Computed values

crystal & symmetry & functional & result \\
\hline
Ga3AlP2N2 & P3m1 & DFT (PBEsol) & unit cell volume (8 atoms) 124.3 Å³ \\
ordered Zr$_{0.5}$Hf$_{0.5}$C & P-6m2, hexagonal & r2SCAN meta-GGA & unit cell volume (4 atoms) 50.94 Å³ \\
Ga$_2$S$_3$ (gallium sesquisulfide) & R-3m, rhombohedral & r²SCAN+rVV10 & unit cell volume (hexagonal axes, Z = 3) 282.9 Å³ \\
SiBr$_4$ (tetrabromosilane) & C2/c, monoclinic & HSE06+D3 & unit cell volume (20 atoms) 756.6 Å³ \\
V$_6$C$_3$N & R3, rhombohedral & DFT (PBEsol) & unit cell volume (hexagonal axes) 296.9 Å³; number of formula units Z 3; volume per atom 9.897 Å³ \\
LiCoBe$_4$ intermetallic & F-43m, cubic & r2SCAN meta-GGA & unit cell volume (Z = 4) 214.8 Å³; volume per atom 8.950 Å³ \\
ordered Hf$_{0.75}$Ti$_{0.25}$O$_2$ & Cmmm, orthorhombic & DFT (PBEsol) & unit cell volume (24 atoms) 247.4 Å³; volume per atom 10.31 Å³ \\
W$_2$CoPt intermetallic & I4/mmm, tetragonal & DFT (PBEsol) & unit cell volume (8 atoms) 111.6 Å³ \\
Fe$_4$N (tetrairon mononitride) & P-43m, cubic & DFT (PBE) & unit cell volume 57.13 Å³; number of atoms in the cell 5 \\
Fe$_2$Ni$_5$Pd$_5$ intermetallic & C2/m, monoclinic & r2SCAN meta-GGA & unit cell volume (Z = 2) 305.8 Å³ \\
HfC (hafnium monocarbide) & P6$_3$/mmc, hexagonal & r2SCAN meta-GGA & unit cell volume (Z = 2) 52.84 Å³ \\
ScSH & P-6m2, hexagonal & TM & unit cell volume 37.03 Å³; number of atoms in the cell 3 \\
bismuth titanium sulfide (BiTiS$_2$) & P6$_3$/mmc, hexagonal & r2SCAN meta-GGA & unit cell volume (8 atoms) 175.8 Å³ \\
Fe10CoNi & P-1 & r2SCAN meta-GGA & unit cell volume (Z = 1) 138.9 Å³ \\
Ta7Pd6 & R-3m & r2SCAN meta-GGA & unit cell volume (hexagonal axes, 39 atoms) 642.7 Å³ \\
K$_3$Pt$_4$In$_4$ intermetallic & I-43m, cubic & r2SCAN meta-GGA & unit cell volume 565.4 Å³; number of atoms in the cell 22; volume per atom 25.70 Å³ \\
CrTaO4 & Cmmm & r²SCAN+U & unit cell volume (12 atoms) 130.3 Å³ \\
HfTiPdCu intermetallic & P4mm, tetragonal & mBEEF & unit cell volume (4 atoms) 63.21 Å³ \\
Ni$_4$N (tetranickel nitride) & Pm-3m, cubic & MS-B86bl & unit cell volume 50.82 Å³; number of atoms in the cell 5 \\
Hf6Ni16Si7 & Fm-3m & r2SCAN meta-GGA & unit cell volume (Z = 4) 1451 Å³; volume per atom 12.51 Å³ \\
Co$_3$NiCu$_8$ intermetallic & P-3m1, trigonal & HSE06 hybrid DFT & unit cell volume (12 atoms) 144.0 Å³; volume per atom 12.00 Å³ \\
WS & I41md & PET-MAD-S 1.6 (machine-learned potential) & unit cell volume (Z = 4) 113.8 Å³; volume per atom 14.22 Å³ \\
Ag$_3$VS$_2$Te$_2$ & Cmm2, orthorhombic & PET-MAD-S 1.6 (machine-learned potential) & unit cell volume (Z = 2) 479.8 Å³ \\
cobalt oxide (Co$_5$O$_9$) & Immm, orthorhombic & r2SCAN meta-GGA & unit cell volume (Z = 2) 251.2 Å³; volume per atom 8.970 Å³ \\